First-principles data

* scandium monoxide (ScO) (space group No. 59): phonons alone in r2SCAN, at 300 K electron MFP at room temperature (r²SCAN, incl. SOC correction if any) 8.7 nm, resistivity due to electron-phonon scattering at room temperature 41.00 μΩ-cm
* Pd6Ba2As5 (space group No. 139): phonons alone in r2SCAN, at 300 K electron MFP at room temperature (r²SCAN, incl. SOC correction if any) 2.0 nm, resistivity due to electron-phonon scattering at room temperature 76.56 μΩ-cm